DFT results

LuNi2 Laves phase (space group Fd-3m), on the lattice of PuNi2 by r2SCAN -> electronic density of states near the Fermi level (within about 0.2 eV) 0.638 states/eV per atom, G_VRH 51.54 GPa, aggregate Young's modulus Y (VRH) 135.4 GPa, elastic tensor component C11 171.8 GPa, elastic tensor component C12 96.00 GPa, elastic tensor component C44 63.35 GPa